Simulation summary

With r²SCAN, we obtain for Sr2CaGa2Ge2 (Immm) a C_abs/V of a small sphere in water (400–700 nm) of 11 μm²/μm³ and a C_abs/V of a small sphere in water (700–1350 nm) of 4.3 μm²/μm³.
With r²SCAN+rVV10, we obtain for C12H12CoN10O2S2 (P21/c) a closest O–H contact distance of 0.98 Å, a closest C–H contact distance of 1.08 Å, a closest C–N contact distance of 1.18 Å, a closest C–S contact distance of 1.62 Å and a closest Co–N contact distance of 2.04 Å.
Calculations on K3MoCl6 (P21/c) with HSE yield a calculated energy band gap of 3.7 eV.
Calculations on VTaGe₄ (C2/m) with GGA-PBEsol (remark: without LO-TO splitting) yield a maximum zone-center phonon frequency (no LO-TO splitting) of 252 cm-1.
Calculations on Bi₂Cu₂ScO₄S₂ (I4/mmm) with r²SCAN+rVV10 yield an absolute value of eQV_zz/h at the copper nucleus of 15.3 MHz, a highest nuclear quadrupole resonance frequency of copper of 7.64 MHz, a principal EFG component V_zz at the Sc site of 0.04 ×10²¹ V/m², a principal EFG component V_zz at the O site of -4.78 ×10²¹ V/m², an oxygen electric field gradient (EFG) asymmetry parameter of 0.85 and an absolute value of eQV_zz/h at the oxygen nucleus of 2.96 MHz.
Calculations on Cu₂In (Fd-3m) with r²SCAN yield a mean atomic volume of 15 Å^3/atom.
With r²SCAN with HSE06 band edges, we obtain for interstitial H in α-TeO2 (P41212) a (+1/-1) thermodynamic transition level above the valence band edge of 2.96 eV and a (+1/-1) thermodynamic transition level below the conduction band edge of 1.20 eV.
With r²SCAN+U, we obtain for Mg₂MnSbO₆ (P1) an unsigned on-site spin magnetic moment (Mn, w/ SOC) of 3.35 μ_B.